PBEsol+DMFT predicts that an ultrathin sheet of BiNi2S (No. 51) (2L) has a largest persistent d-electron local moment in the paramagnet of 0.069 Bohr magnetons, a largest unscreened (instantaneous) d-shell local moment of 0.994 Bohr magnetons and a mass enhancement m*/m of 1.234.
DFT-HSE06 predicts that Cu8Al3 (C2/m) has a density of states within about 0.4 eV of the Fermi energy of 0.214 states/eV per atom.
r2SCAN+U predicts that the neutral O vacancy (Vac_O) in β-BaV2P4O14 (O-rich chemical potentials, position 2i, (x, y, z) = (0.26, 0.6, 0.66)) has a ΔM_tot of 0.0 Bohr magnetons.
DFT-r2SCAN predicts that SrPt3O6 (Cmmm) has a volume per atom of 12 A^3/atom.
DFT-r2SCAN predicts that FeTm3Si3 (No. 12) has an E_f of -0.8 eV atom⁻¹.
DFT-r2SCAN predicts that Os2Y2Sr3BaO12 (No. 201) has a magnetic moment per atom of 0.0 μB/atom.
DFT-r2SCAN predicts that HfCoPdGa (F-43m) has a reflectance at 450 nm of 42 %, a reflectance at 550 nm of 47 %, a reflectance at 633 nm of 43 % and a reflectance at 650 nm of 44 %.
DFT-r2SCAN gives BaCu2BSe4 (I-42m) a DOS at the Fermi level of 0.60 per eV per atom.